DFT results

ordered Mg₀.₅Cd₀.₅S (100) [P-4m2]
functional: r2SCAN+rVV10
surface energy: 0.68 J m-2

LaPtGa₃ (100) [I4mm], slab thickness = 4.3 Å
functional: r2SCAN+SOC
remark: doubtful: it includes the strain energy of another functional's geometry
surface energy: 1.23 J m-2

LaEr3S6 [P21/m], (001) surface, ending in S over ErS
functional: DFT (r2SCAN)
surface energy: 0.97 J m-2

PbPo (lead polonide) [Fm-3m], (210) surface
functional: r2SCAN+rVV10
surface energy: 0.39 J m-2

Rb₂SnCl₆ (rubidium hexachlorostannate(IV)) [Fm-3m], (110) surface, top layer 2 Cl, then Rb₂SnCl₂
functional: r2SCAN+rVV10
surface energy: 0.20 J m-2

L12 PdCu3 [Pm-3m], (211) surface
functional: DFT (r2SCAN)
surface energy: 1.76 J m-2

Ti₂NbAl₅ (100) [I4/mmm], slab thickness = 3.9 Å
functional: DFT (r2SCAN)
surface energy: 1.89 J m-2

Mg₅Pt₂ (001) [C2/c], slab thickness = 7.5 Å
functional: DFT (PBEsol)
surface energy: 1.30 J m-2

La6Ga2Ge [P-62m], (11-21) surface
functional: DFT (r2SCAN)
surface energy: 0.82 J m-2

ZrTaOs (101) [Imma]
functional: DFT (r2SCAN)
surface energy: 2.72 J m-2

BaSrPtGe (11-20) [R3m], slab thickness = 4.4 Å
functional: r2SCAN+SOC
remark: doubtful: it includes the strain energy of another functional's geometry
surface energy: 0.59 J m-2

ZnPt4S5 [I-4m2], (001) surface
functional: DFT (r2SCAN)
surface energy: 0.80 J m-2

Mo₅Ir₄Ni (101) [P4/mmm], slab thickness = 10.8 Å
functional: DFT (r2SCAN)
surface energy: 3.13 J m-2

Ni3O4 [Cmmm], (010) surface
functional: r2SCAN+U
remark: may be polar
surface energy: 1.37 J m-2

Ho₃Co₂Al₅ (110) [P4/mbm]
functional: DFT (r2SCAN)
surface energy: 1.51 J m-2

ordered W₀.₂₅Mo₀.₇₅ (110) [P4/mmm], top layer WMo₃, then WMo₃
functional: DFT (r2SCAN)
surface energy: 3.14 J m-2

TiAl3-type Pd₃Tl (100) [I4/mmm]
functional: DFT (r2SCAN)
surface energy: 1.28 J m-2

RbSb (100) [P2₁2₁2₁]
functional: r2SCAN+rVV10
surface energy: 0.27 J m-2

Sc₃MgNi₄ (01-15) [R-3m], without spin polarization
functional: DFT (r2SCAN)
surface energy: 1.59 J m-2

HfZrSe₂S₄ (001) [Pm]
functional: r2SCAN+rVV10
surface energy: 0.17 J m-2

hexagonal InGaO₃ (10-11)
functional: DFT (r2SCAN)
surface energy: 1.42 J m-2

Be₇B₂C₃ (10-10) [P6₃mc]
functional: DFT (r2SCAN)
surface energy: 1.74 J m-2

Cu₂ZrO₄ (114) [I4₁/a]
functional: r2SCAN+U
surface energy: 1.74 J m-2

Ru4Ir4Co [I4/mmm], (100) surface, 8.0 Å film
functional: vdW-DF2
remark: doubtful: it includes the strain energy of another functional's geometry
surface energy: 2.13 J m-2

BaFe₂S₄ (100) [I422]
functional: DFT (r2SCAN)
surface energy: 0.27 J m-2

Zr₃SiO₈ (103) [I-42m]
functional: DFT (r2SCAN)
surface energy: 1.52 J m-2

AgGaSi2P4 [I-4], (103) surface
functional: r2SCAN+rVV10
surface energy: 1.02 J m-2

YMoN₃ (001) [C2/c], slab thickness = 11.5 Å
functional: r2SCAN+rVV10+SOC
remark: doubtful: it includes the strain energy of another functional's geometry
surface energy: 1.77 J m-2

Na2Li2PbSb2 [R-3m], (0001) surface, 8.4 Å film
functional: DFT (r2SCAN)
surface energy: 0.23 J m-2

V₂O₅ (vanadia) [Pnma], (103) surface, top layer 2 O (out of VO₂), then O (out of VO₂), O, O, V, V, VO (out of VO₂), V (out of VO₂) and 2 O
functional: r2SCAN+rVV10
surface energy: 0.44 J m-2

ZnRuS₄ (001) [P2₁/c]
functional: DFT (r2SCAN)
surface energy: 0.75 J m-2

Tl₂WO₆ (100) [Aea2]
functional: DFT (r2SCAN)
surface energy: 0.59 J m-2